DFT results

According to r²SCAN+rVV10, Bi$_2$InLiK$_2$ [#72] has a heat capacity at constant volume (50 K) of 76.8 J/(mol K), a heat capacity at constant volume (100 K) of 117.0 J/(mol K), a heat capacity at constant volume (200 K) of 139.2 J/(mol K), a heat capacity at constant volume (298 K) of 144.6 J/(mol K), a heat capacity at constant volume (600 K) of 148.2 J/(mol K) and a heat capacity at constant volume (1000 K) of 149.4 J/(mol K).

According to r2SCAN, ZrCrAgS$_4$ [#10] has a heat capacity at constant volume (50 K) of 43.4 J/(mol K), a heat capacity at constant volume (100 K) of 93.1 J/(mol K), a heat capacity at constant volume (200 K) of 143.5 J/(mol K), a heat capacity at constant volume (298 K) of 158.9 J/(mol K), a heat capacity at constant volume (600 K) of 170.8 J/(mol K) and a heat capacity at constant volume (1000 K) of 172.9 J/(mol K).

At the r²SCAN+rVV10 level, MoCrS$_4$ [#187] shows a heat capacity at constant volume (50 K) of 14.4 J/(mol K), a heat capacity at constant volume (100 K) of 50.4 J/(mol K), a heat capacity at constant volume (200 K) of 104.4 J/(mol K), a heat capacity at constant volume (298 K) of 126.0 J/(mol K), a heat capacity at constant volume (600 K) of 143.4 J/(mol K) and a heat capacity at constant volume (1000 K) of 147.0 J/(mol K).

At the r²SCAN+rVV10 level, TaSb3S8 [R-3m] shows a heat capacity at constant volume (50 K) of 80 J/(mol K), a heat capacity at constant volume (100 K) of 173 J/(mol K), a heat capacity at constant volume (200 K) of 253 J/(mol K), a heat capacity at constant volume (298 K) of 277 J/(mol K), a heat capacity at constant volume (600 K) of 294 J/(mol K) and a heat capacity at constant volume (1000 K) of 298 J/(mol K).